Crystal  Space group  Case  Method  Remark  Surface energy [J/m²]
tetragonal BiCuOSe  P4/nmm  (101) surface plane  r2SCAN+rVV10  -  0.7
monoclinic ordered In0.5Ga0.5S  P21/m  (010) surface plane, 11.0 Å slab  DFT (PBEsol)  -  0.3
monoclinic Ag2Ga2Te3Se  C2  (101) surface plane  r2SCAN meta-GGA  -  0.3
monoclinic Sc7ZrV7O29(CO3)  Cm  (20-1) surface plane  r2SCAN meta-GGA  -  0.6
monoclinic Fe3Co2Pt4  C2/m  (001) surface plane, 15.0 Å slab  BLYP  doubtful: it includes the strain energy of another functional's geometry  1.6
CaCu2O3  Pmmn  (110) surface, ending in half a plane of O over Cu, O and Ca  r2SCAN meta-GGA  -  1.0
monoclinic PbY8Ta3O21  C2  (130) surface plane  r2SCAN meta-GGA  -  1.2
tetragonal MgCd2ZnS4  I-4  (103) surface plane  r2SCAN+rVV10  -  0.8
sinhalite (MgAlBO4)  -  (112) surface plane  r2SCAN+rVV10  -  1.9
tetragonal Zr2WGe2  P4/mbm  (100) surface plane, 10.2 Å slab  BLYP  doubtful: it includes the strain energy of another functional's geometry  1.5
orthorhombic RbGdHgS3  Cmcm  (010) surface plane  r2SCAN+rVV10  -  0.3
monoclinic MgGa2TeO6  C2/c  (110) surface plane, O-terminated, with Ga and O beneath  r2SCAN meta-GGA  -  0.9